Task: estimate the r2SCAN result for Zn6MgSc (Amm2).
Answer: energy above hull 59 meV/atom, cohesive energy 2.02 eV/atom, states at Fermi level 0.38 per eV per atom, unenhanced Sommerfeld coefficient 7.12 mJ/(mol K²) and density 5.99 g/cm³

Task: estimate the r2SCAN result for Ba3SrPd8 (R3m).
Answer: energy above hull 7 meV/atom, cohesive energy 4.04 eV/atom, states at Fermi level 0.28 per eV per atom, unenhanced Sommerfeld coefficient 7.9 mJ/(mol K²) and density 8.84 g/cm³